First-principles data

Calculations on Te vacancy in Ag2InGaTe4 in I-4 with r2SCAN+rVV10 with HSE06 band edges yield a unpaired electrons (charge +2) of 0.00, a unpaired electrons (charge 0) of 0.00, a unpaired electrons (charge -1) of 1 and a unpaired electrons (charge -2) of 0.00.

Calculations on triclinic C32H22CuN8O4S4 in P1 with r2SCAN+rVV10 yield a net moment of 0.01 μB per atom.

Calculations on Pd6Zn2P in P-62m with r²SCAN yield an absorption of a small sphere in water (400 to 700 nm) of 22 μm²/μm³ and an absorption of a small sphere in water (700 to 1350 nm) of 6.0 μm²/μm³.

With r²SCAN, we obtain for cubic SnSi23 in Pm-3n an elastic constant (C11) of 142 GPa, an elastic constant (C12) of 53.8 GPa and an elastic constant (C44) of 53.3 GPa.